tetragonal ordered HgS0.25Se0.25Te0.5 in I-42m, uniaxial strain ε = -1.2% along [110] by BEEF-vdW => strain energy per atom 0.489 meV atom⁻¹, σ_uniaxial (tensile > 0) -0.386 GPa
orthorhombic ordered Hf0.5Zr0.5V3Ge2 in Amm2, under biaxial strain of -2.4% in the (001) plane by HSE => strain energy per atom 18.60 meV atom⁻¹, average in-plane normal stress (+ tensile, − compressive) -8.324 GPa
rhombohedral ordered HgSe0.8Te0.2 in R3m, under biaxial strain of +1.5% in the (0001) plane by PET-MAD-S 1.6 (machine-learned potential) => strain energy per atom 3.221 meV atom⁻¹, average in-plane normal stress (+ tensile, − compressive) 1.118 GPa
γ-magnesium orthogermanate, uniaxial strain ε = -1.5% along [001] by GGA-PBEsol => strain energy per atom 1.476 meV atom⁻¹, σ_uniaxial (tensile > 0) -3.185 GPa
tetragonal W5AlTa4 in P4/mmm, under biaxial strain of +1% in the (001) plane by EAM (force field) => strain energy per atom 3.305 meV atom⁻¹, average in-plane normal stress (+ tensile, − compressive) 3.155 GPa
rhombohedral GaInNAs in R3m, under biaxial strain of -1% in the (0001) plane by HSE => strain energy per atom 1.885 meV atom⁻¹, average in-plane normal stress (+ tensile, − compressive) -1.734 GPa
monoclinic TiNi in P21/m, shear strain of +1.2% between the [100] and [010] directions by PET-OMat-S (machine-learned potential) => strain energy per atom 0.484 meV atom⁻¹, shear stress 0.933 GPa
rhombohedral ordered Si0.5Ge0.125Sn0.375 in R3m, under biaxial strain of +1% in the (0001) plane by HSE => strain energy per atom 2.007 meV atom⁻¹, average in-plane normal stress (+ tensile, − compressive) 1.327 GPa
triclinic WV2SiGe5 in P1, uniaxial strain ε = -2.4% along [010] by PET-MAD-S 1.6 (machine-learned potential) => strain energy per atom 7.597 meV atom⁻¹, σ_uniaxial (tensile > 0) -7.477 GPa
Hf8NiCo3 in P4/mmm, +2.25% biaxial strain in the (001) plane, other dimensions held by PET-OMat-S (machine-learned potential) => strain energy per atom 16.34 meV atom⁻¹, average in-plane normal stress (+ tensile, − compressive) 6.330 GPa
B2PAs in I-42d, +0.8% biaxial strain in the (100) plane by GFN1-xTB (tight binding) => strain energy per atom 1.616 meV atom⁻¹, average in-plane normal stress (+ tensile, − compressive) 2.555 GPa
monoclinic PtSn2HfS8 in C2/m, +3% biaxial strain in (100), no Poisson relaxation by r²SCAN => strain energy per atom 12.06 meV atom⁻¹, average in-plane normal stress (+ tensile, − compressive) 2.656 GPa
tetragonal NiPd3Fe4 in I4/mmm, +1.6% biaxial strain in (001), no Poisson relaxation by EAM (force field) => strain energy per atom 6.757 meV atom⁻¹, average in-plane normal stress (+ tensile, − compressive) 5.062 GPa
rhombohedral ordered Cd0.5Zn0.5S0.75Te0.25 in R3m, under biaxial strain of -1% in the (0001) plane by GGA-PBEsol => strain energy per atom 1.495 meV atom⁻¹, average in-plane normal stress (+ tensile, − compressive) -1.016 GPa
InMoO4F in C2/m, +3% uniaxial strain along [001], other dimensions held by r2SCAN+rVV10 (remark: doubtful: it relaxed to a cell whose proportions differ from the given one's by over 8%) => strain energy per atom 1.076 meV atom⁻¹, σ_uniaxial (tensile > 0) 0.700 GPa
monoclinic CdAg2SiSe3Te in Cm, +3% biaxial strain in (100), no Poisson relaxation by SOGGA => strain energy per atom 15.01 meV atom⁻¹, average in-plane normal stress (+ tensile, − compressive) 3.075 GPa
monoclinic ordered MoTe1.25S0.75 in Cm, shear strain of +1.5% between the [001] and [010] directions by rVV10 => strain energy per atom 0.857 meV atom⁻¹, shear stress 0.776 GPa
monoclinic VNa2S2F in C2/m, shear strain of +1.12% between the [010] and [100] directions by HSE => strain energy per atom 0.248 meV atom⁻¹, shear stress 0.431 GPa
monoclinic NbLa2KO6 in C2/m, under biaxial strain of +3% in the (010) plane by PET-OMat-S (machine-learned potential) => strain energy per atom 14.01 meV atom⁻¹, average in-plane normal stress (+ tensile, − compressive) 4.154 GPa
trigonal AlScYN3 in P3m1, +2.4% [1-100] uniaxial strain, lateral dimensions fixed by PET-OMAD-S (machine-learned potential) => strain energy per atom 6.970 meV atom⁻¹, σ_uniaxial (tensile > 0) 8.065 GPa
rhombohedral SnNi6Ca2C in R-3m, under biaxial strain of +2.4% in the (0001) plane by GGA-PBEsol => strain energy per atom 8.332 meV atom⁻¹, average in-plane normal stress (+ tensile, − compressive) 3.507 GPa
Pt2SSe in P-4m2, -3% uniaxial strain along [110], other dimensions held by r²SCAN => strain energy per atom 7.708 meV atom⁻¹, σ_uniaxial (tensile > 0) -4.085 GPa
indium orthovanadate-III, under biaxial strain of +2% in the (001) plane by GGA-PBEsol => strain energy per atom 5.820 meV atom⁻¹, average in-plane normal stress (+ tensile, − compressive) 3.421 GPa
CaY2SnO6 in R3, +4.5% biaxial strain in the (10-10) plane, other dimensions held by MACE-MPA-0 (machine-learned potential) => strain energy per atom 44.53 meV atom⁻¹, average in-plane normal stress (+ tensile, − compressive) 10.01 GPa